DFT (r2SCAN) run on Pd2NiSi4 (space group C2/m), +1.6% axial strain in the [100] direction finished: a-axis length = 6.533 angstrom, cell parameter along the b axis = 3.677 angstrom, length of lattice vector c = 8.907 angstrom, crystallographic density D_x = 6.134 g/cm3, mean NN distance = 2.393 angstrom, shortest bond length from Si to its first coordination sphere = 2.331 angstrom